First-principles data

arsenopyrite-type RuSbTe [P21/c], temperature: 300 by Boltzmann equation in PET-MAD, on a structure that the potential relaxed and DFT didn't -> average lattice thermal conductivity at room temperature from the Boltzmann transport equation with a machine-learned potential 18.35 W/(m K), BTE-calculated κ_latt in the direction of easiest heat flow at room temperature (ML interatomic potential) 19.18 W/(m K), lowest principal lattice thermal conductivity (LTC) at room temperature from a phonon BTE calculation with a machine learning potential (MLP) 17.13 W/(m K), MLIP-based Boltzmann-transport lattice thermal conductivity anisotropy (highest/lowest direction) at room temperature 1.12, κ_L,avg (300 K, isotopically pure, BTE, MLIP) 19.31 W/(m K), mean relative phonon linewidth at room temperature (BTE, machine-learning potential) 0.3 %
Cr₂GaNaO₈ [C2/m], temperature: 300 by Boltzmann equation in PET-OMat, on a structure that the potential relaxed and DFT didn't -> average lattice thermal conductivity at room temperature from the Boltzmann transport equation with a machine-learned potential 1.64 W/(m K), BTE-calculated κ_latt in the direction of easiest heat flow at room temperature (ML interatomic potential) 2.77 W/(m K), lowest principal lattice thermal conductivity (LTC) at room temperature from a phonon BTE calculation with a machine learning potential (MLP) 0.74 W/(m K), MLIP-based Boltzmann-transport lattice thermal conductivity anisotropy (highest/lowest direction) at room temperature 3.75, κ_L,avg (300 K, isotopically pure, BTE, MLIP) 1.65 W/(m K), mean relative phonon linewidth at room temperature (BTE, machine-learning potential) 5.4 %
GaRbSe₂ [C2/c], temperature: 300 by Boltzmann equation in PET-MAD, on a structure that the potential relaxed and DFT didn't -> average lattice thermal conductivity at room temperature from the Boltzmann transport equation with a machine-learned potential 0.83 W/(m K), BTE-calculated κ_latt in the direction of easiest heat flow at room temperature (ML interatomic potential) 1.73 W/(m K), lowest principal lattice thermal conductivity (LTC) at room temperature from a phonon BTE calculation with a machine learning potential (MLP) 0.38 W/(m K), MLIP-based Boltzmann-transport lattice thermal conductivity anisotropy (highest/lowest direction) at room temperature 4.49, κ_L,avg (300 K, isotopically pure, BTE, MLIP) 0.85 W/(m K), mean relative phonon linewidth at room temperature (BTE, machine-learning potential) 5.2 %
calcium magnesium silicide [Pnma], temperature: 300 by Boltzmann equation in PET-MAD, on a structure that the potential relaxed and DFT didn't -> average lattice thermal conductivity at room temperature from the Boltzmann transport equation with a machine-learned potential 5.43 W/(m K), BTE-calculated κ_latt in the direction of easiest heat flow at room temperature (ML interatomic potential) 5.80 W/(m K), lowest principal lattice thermal conductivity (LTC) at room temperature from a phonon BTE calculation with a machine learning potential (MLP) 5.06 W/(m K), MLIP-based Boltzmann-transport lattice thermal conductivity anisotropy (highest/lowest direction) at room temperature 1.15, κ_L,avg (300 K, isotopically pure, BTE, MLIP) 5.61 W/(m K), mean relative phonon linewidth at room temperature (BTE, machine-learning potential) 1.0 %
WSiO4 [C2/m], temperature: 300 by Boltzmann equation in PET-MAD, on a structure that the potential relaxed and DFT didn't -> average lattice thermal conductivity at room temperature from the Boltzmann transport equation with a machine-learned potential 45.45 W/(m K), BTE-calculated κ_latt in the direction of easiest heat flow at room temperature (ML interatomic potential) 53.31 W/(m K), lowest principal lattice thermal conductivity (LTC) at room temperature from a phonon BTE calculation with a machine learning potential (MLP) 38.89 W/(m K), MLIP-based Boltzmann-transport lattice thermal conductivity anisotropy (highest/lowest direction) at room temperature 1.37, κ_L,avg (300 K, isotopically pure, BTE, MLIP) 46.20 W/(m K), mean relative phonon linewidth at room temperature (BTE, machine-learning potential) 0.6 %
2H-TaLiS₂, temperature: 300 by Boltzmann equation in PET-MAD, on a structure that the potential relaxed and DFT didn't -> average lattice thermal conductivity at room temperature from the Boltzmann transport equation with a machine-learned potential 5.37 W/(m K), BTE-calculated κ_latt in the direction of easiest heat flow at room temperature (ML interatomic potential) 7.00 W/(m K), lowest principal lattice thermal conductivity (LTC) at room temperature from a phonon BTE calculation with a machine learning potential (MLP) 2.11 W/(m K), MLIP-based Boltzmann-transport lattice thermal conductivity anisotropy (highest/lowest direction) at room temperature 3.32, κ_L,avg (300 K, isotopically pure, BTE, MLIP) 5.40 W/(m K), mean relative phonon linewidth at room temperature (BTE, machine-learning potential) 2.7 %
CdCsP [P4/nmm], temperature: 300 by Boltzmann equation in PET-MAD, on a structure that the potential relaxed and DFT didn't -> average lattice thermal conductivity at room temperature from the Boltzmann transport equation with a machine-learned potential 1.97 W/(m K), BTE-calculated κ_latt in the direction of easiest heat flow at room temperature (ML interatomic potential) 2.51 W/(m K), lowest principal lattice thermal conductivity (LTC) at room temperature from a phonon BTE calculation with a machine learning potential (MLP) 0.90 W/(m K), MLIP-based Boltzmann-transport lattice thermal conductivity anisotropy (highest/lowest direction) at room temperature 2.80, κ_L,avg (300 K, isotopically pure, BTE, MLIP) 1.99 W/(m K), mean relative phonon linewidth at room temperature (BTE, machine-learning potential) 2.3 %
ordered LiNbTe₀.₅S₁.₅ [P3m1], temperature: 300 by Boltzmann equation in PET-MAD, on a structure that the potential relaxed and DFT didn't -> average lattice thermal conductivity at room temperature from the Boltzmann transport equation with a machine-learned potential 9.72 W/(m K), BTE-calculated κ_latt in the direction of easiest heat flow at room temperature (ML interatomic potential) 13.82 W/(m K), lowest principal lattice thermal conductivity (LTC) at room temperature from a phonon BTE calculation with a machine learning potential (MLP) 1.53 W/(m K), MLIP-based Boltzmann-transport lattice thermal conductivity anisotropy (highest/lowest direction) at room temperature 9.05, κ_L,avg (300 K, isotopically pure, BTE, MLIP) 9.91 W/(m K), mean relative phonon linewidth at room temperature (BTE, machine-learning potential) 1.3 %